Calculated properties

NiAl7 [Fmmm] was studied in r2SCAN, where its conventional cell volume (32 atoms) equals 474.8 Å³.
Ti3C2O [C2/m] was studied in r²SCAN+D3(BJ)-ATM, where its conventional cell volume (Z = 4) equals 238.5 Å³.